Computed values

compound	space group	case	theory	result
GaAlN2 (gallium aluminum nitride)	Pmc21, orthorhombic	Al_{Ga}, in the growth that favours it most	r2SCAN with HSE06 band edges	formation energy with Fermi level in mid gap -0.06 eV
Re3N	P-6m2	-	DFT (r2SCAN)	resistivity at 300 K (a) 17 μΩ cm; resistivity at 300 K (c) 11 μΩ cm